First-principles data

When tetragonal Sc3Au2Ga in #123 is calculated with r2SCAN, the volume of the unit cell (6 atoms) is 115.3 Å³.
When rhombohedral InAlMgO4 in #160 is calculated with PBEsol, the cell volume (hexagonal axes) is 235.3 Å³, the number of formula units Z is 3 and the volume per atom is 11.20 Å³.